r2SCAN+rVV10 run on 1L arsenene in contact with NiTe2 finished: work of adhesion W_adh for rigid separation = 0.284 J/m^2, interface distance d = 3.358 angstrom, WF of the contact = 4.653 eV, E_vac(with sheet) − E_vac(without sheet) = -0.175 eV
r2SCAN+rVV10 run on 1L PbI2 in contact with CoSi2 (111) finished: work of adhesion W_adh for rigid separation = 0.246 J/m^2, interface distance d = 3.38 angstrom, WF of the contact = 5.21 eV, E_vac(with sheet) − E_vac(without sheet) = -0.355 eV
r2SCAN+rVV10 run on 1L MoSSe (S side down) in contact with TaS2 finished: work of adhesion W_adh for rigid separation = 0.326 J/m^2, interface distance d = 3.20 angstrom, WF of the contact = 6.13 eV, E_vac(with sheet) − E_vac(without sheet) = -0.923 eV
r2SCAN+rVV10 run on 1L GaTe in contact with VSe2 finished: work of adhesion W_adh for rigid separation = 0.255 J/m^2, interface distance d = 3.577 angstrom, WF of the contact = 5.226 eV, E_vac(with sheet) − E_vac(without sheet) = -0.308 eV
r2SCAN+rVV10 run on 1L MoTe2 in contact with Ti (0001) finished: work of adhesion W_adh for rigid separation = 1.69 J/m^2, interface distance d = 2.53 angstrom, WF of the contact = 4.60 eV, E_vac(with sheet) − E_vac(without sheet) = -0.323 eV
r2SCAN+rVV10 run on 1L ZrSe3 in contact with Sb (01-12) (remark: the sheet didn't stay whole) finished: work of adhesion W_adh for rigid separation = 0.420 J/m^2, interface distance d = 3.35 angstrom, WF of the contact = 4.357 eV
r2SCAN+rVV10 run on monolayer PtSe2 on ZrSiTe finished: work of adhesion W_adh for rigid separation = 0.284 J/m^2, interface distance d = 3.45 angstrom, WF of the contact = 4.90 eV, E_vac(with sheet) − E_vac(without sheet) = 0.171 eV
r2SCAN+rVV10 run on 1L InSe in contact with MoSi2 (110) finished: work of adhesion W_adh for rigid separation = 0.758 J/m^2, interface distance d = 2.69 angstrom, WF of the contact = 4.14 eV, E_vac(with sheet) − E_vac(without sheet) = 0.232 eV
r2SCAN+rVV10 run on 1L α-In2Se3 (tetrahedral In down) in contact with Mo (110) (remark: the sheet didn't stay whole) finished: work of adhesion W_adh for rigid separation = 5.14 J/m^2, interface distance d = 1.94 angstrom, WF of the contact = 4.68 eV, E_vac(with sheet) − E_vac(without sheet) = 0.930 eV
r2SCAN+rVV10 run on monolayer TiS3 on TiN(100) finished: work of adhesion W_adh for rigid separation = 1.061 J/m^2, interface distance d = 2.82 angstrom, WF of the contact = 2.891 eV, E_vac(with sheet) − E_vac(without sheet) = 1.964 eV
r2SCAN+rVV10 run on monolayer MoSSe (S side down) on Rh(110) finished: work of adhesion W_adh for rigid separation = 1.738 J/m^2, interface distance d = 2.077 angstrom, WF of the contact = 4.588 eV
r2SCAN+rVV10 run on 1L TiS3 in contact with NiAl (110) finished: work of adhesion W_adh for rigid separation = 0.833 J/m^2, interface distance d = 2.509 angstrom, WF of the contact = 4.881 eV, E_vac(with sheet) − E_vac(without sheet) = -0.009 eV
r2SCAN+rVV10 run on 1L PtTe2 in contact with 1T-TaS2 finished: work of adhesion W_adh for rigid separation = 0.328 J/m^2, interface distance d = 3.31 angstrom, WF of the contact = 5.21 eV, E_vac(with sheet) − E_vac(without sheet) = -0.445 eV
r2SCAN+rVV10 run on 1L PbI2 in contact with Ta (110) (remark: the sheet didn't stay whole) finished: work of adhesion W_adh for rigid separation = 2.24 J/m^2, interface distance d = 2.33 angstrom, WF of the contact = 4.93 eV, E_vac(with sheet) − E_vac(without sheet) = -0.551 eV
r2SCAN+rVV10 run on monolayer MoSSe (Se side down) on Mo(110) finished: work of adhesion W_adh for rigid separation = 1.591 J/m^2, interface distance d = 2.494 angstrom, WF of the contact = 4.674 eV, E_vac(with sheet) − E_vac(without sheet) = 0.498 eV
r2SCAN+rVV10 run on 1L SnSe in contact with Al (110) (remark: the sheet didn't stay whole) finished: work of adhesion W_adh for rigid separation = 1.11 J/m^2, interface distance d = 2.47 angstrom, WF of the contact = 4.08 eV, E_vac(with sheet) − E_vac(without sheet) = -0.165 eV